compound & space group & theory & remark & total spin moment [μB/formula unit] \\
\hline
trigonal Re1 S3 Se1 W1 & P3m1 & PBE+D3(BJ) & - & 0.49 \\
orthorhombic Al2 Sc1 & Cmmm & r2SCAN & - & 0.00 \\
cubic Cl6 Ti1 Y1 & Fm$\bar{3}$m & LDA & another spin order may be lower & 1.00 \\
rhombohedral Ru3 Sn2 Ta2 & R3m & r2SCAN & - & 0.00 \\
cubic F3 Mo1 & Pm$\bar{3}$m & LDA & - & 0.00 \\
cubic Cr4 Ga1 Se8 Zn1 & F$\bar{4}$3m & r2SCAN & - & 12.7 \\
tetragonal Al1 Ga1 Mn2 & P4/mmm & HLE17 & other calculations of this phase find no net moment & 6.33 \\
tetragonal Ag1 In1 S4 Zn2 & I$\bar{4}$2m & r2SCAN+rVV10 & - & 0.00 \\
cubic Pt2 Zn1 Zr1 & Fm$\bar{3}$m & r2SCAN & - & 0.00 \\
tetragonal Rb$_{2}$CuCl$_{4}$·2H$_{2}$O & P4$_{2}$/mnm & r2SCAN+rVV10 & the magnetic order is undecided & 1.00 \\
tetragonal Br5 Hg1 Tl3 & P4/mmm & r2SCAN+rVV10 & - & 0.00 \\
tetragonal La3 Mg2 & I4/mmm & r2SCAN & the magnetic order is undecided & 0.00 \\
monoclinic Ir3 Si4 W1 & Cm & r2SCAN & - & 0.00 \\
rhombohedral Bi2 Cu1 Fe1 O6 & R3 & WC & not the ground state & 2.88 \\
orthorhombic Hg1 Mn5 Rb2 Te8 Tl2 & P2$_{1}$2$_{1}$2 & r2SCAN+rVV10 & the magnetic order is undecided & 5.00 \\
orthorhombic Se3 Sr1 Zr1 & Pnma & HSE06+D3 & - & 0.00 \\